DFT results

Task: estimate the r2SCAN+rVV10 shifted to the HSE06 gap result for C$_{13}$H$_{14}$N$_{4}$O$_{4}$ (P$\bar{1}$, no. 2).
Answer: refractive index at long wavelengths 1.78, electronic permittivity 3.16, refractive index at 589 nm 1.83, birefringence at long wavelengths 0.411, birefringence at 589 nm 0.464 and onset of direct absorption at 1 per μm 3.02 eV

Q: What does DFT (r2SCAN) give for CaHg$_{2}$O$_{3}$ (C2, no. 5)?
A: The energy of formation is -1.41 eV/atom.

Q: What does hybrid DFT (HSE06) give for Al3SiCP2N (P1)?
A: The energy relative to the Pm order with 62% unlike pairs is 126.1 meV/atom.

Task: estimate the HSE06 + spin-orbit coupling result for holes in Li4Sr3Si2N6 (C2/m).
Answer: highest power factor over relaxation time (300 K) 12 ×10¹⁰ W/(m K² s), highest power factor over relaxation time (600 K) 25 ×10¹⁰ W/(m K² s) and highest power factor over relaxation time (900 K) 36 ×10¹⁰ W/(m K² s)